When Ta5Ge3 [I4/mcm] (at 600 K) is calculated with r2SCAN (remark: metallic, and in good metals electrons carry most of the heat; by r2SCAN, their part is 22 W/(m K) at 300 K; the lattice part leaves out scattering by electrons, so may be too high), the lattice thermal conductivity is 3.5 W/(m K), the isotopically pure lattice thermal conductivity is 3.6 W/(m K), the lattice thermal conductivity in 100 nm grains is 2.7 W/(m K), the lattice thermal diffusivity is 1.4 mm²/s, the isochoric heat capacity is 2.48 MJ/(m³ K) and the heat capacity weighted anharmonic linewidth percent of frequency is 1.6.

When alpha-NbO(PO4) (at 600 kelvin) is calculated with r2SCAN, the lattice thermal conductivity (a) is 5.3 W/(m K), the lattice thermal conductivity (b) is 5.3 W/(m K) and the lattice thermal conductivity (c) is 3.6 W/(m K).